First-principles data

DFT-r2SCAN gives TaFeSi (space group P-62m) a calculated fundamental gap including spin–orbit effects of 0.00 eV.